[r2SCAN+rVV10] Bi4 Ca1 In3 (C2/m, #12): mean Bader basin volume (Ca) = 15.5 Å³, mean Bader basin volume (In) = 27.1 Å³, mean Bader basin volume (Bi) = 34.3 Å³
[r2SCAN] beta-uranium disilicide (P6/mmm, #191): elastic constant (C11) = 192 GPa, elastic constant (C12) = 107 GPa, elastic constant (C13) = 50.3 GPa, elastic constant (C33) = 155 GPa, elastic constant (C44) = 89.7 GPa
[r2SCAN] Ru6 Si5 Ti1 (Cmmm, #65): elastic constant (C44) = 84.7 GPa, elastic constant (C55) = 87.2 GPa, elastic constant (C66) = 178 GPa
[LDA] Cu4 Hf1 W1 (F-43m, #216), constrained to the HfWZn4 lattice: net magnetic moment = 0.0 μB per atom
[r2SCAN] LaMg7Zn5 (Imm2): states at the Fermi level per eV per atom of its element (La 5d) = 0.80, states at the Fermi level per eV per atom of its element (La 4f) = 0.085, states at the Fermi level per eV per atom of its element (Zn 3d) = 0.004
[r2SCAN] B2 Os1 Tm1 (Pnma, #62): field gradient's asymmetry (B) = 0.98, quadrupole coupling size (B) = 0.384 MHz, highest NQR line (B) = 0.221 MHz
[r2SCAN] Co1 Si1 V2 (Ama2, #40): shear modulus = 105 GPa, Young's modulus = 271 GPa, Poisson ratio = 0.29, density = 6.57 g/cm³, hydrostatic bulk modulus = 211 GPa, universal anisotropy index = 0.12
[r2SCAN+rVV10] phosphorus sesquisulfide (P4S3) (Pnma, #62): bulk over shear modulus = 1.77, longitudinal sound speed = 2.95 km/s, transverse sound speed = 1.68 km/s, mean sound speed = 1.86 km/s, Debye temperature = 191 K, minimum lattice thermal conductivity = 0.42 W/(m K)